formula, symmetry, theory, result
Cs2YbFe(CN)6, "Fm-3m, #225", r2SCAN meta-GGA, shortest C–N distance 1.17 Å; shortest Fe–C distance 1.87 Å; shortest Yb–N distance 2.37 Å; shortest Cs–N distance 3.84 Å
C14H13N3O4S, "P-1, #2", r²SCAN+rVV10, shortest H–N distance 1.03 Å; shortest C–H distance 1.08 Å; shortest O–N distance 1.22 Å; shortest C–N distance 1.29 Å; shortest C–C bond length 1.38 Å; shortest O–S distance 1.43 Å
Hf2Ni3PdAl2, "P3m1, #156", r2SCAN meta-GGA, shortest Ni–Al distance 2.44 Å; shortest Pd–Al distance 2.52 Å; shortest Hf–Ni distance 2.62 Å
Cu6AuSn, P-6m2, r2SCAN meta-GGA, shortest Cu–Cu bond length 2.55 Å; shortest Cu–Au distance 2.68 Å; shortest Cu–Sn distance 2.68 Å